With r2SCAN with spin–orbit coupling, we obtain for Lu2MnSe4 (space group Fd-3m) a MAE of 0.022 meV per magnetic atom.